DFT results

At the r2SCAN+rVV10 level, TaCsN2 [I-42d, No. 122] shows a net magnetic moment of 0.00 μB/formula unit.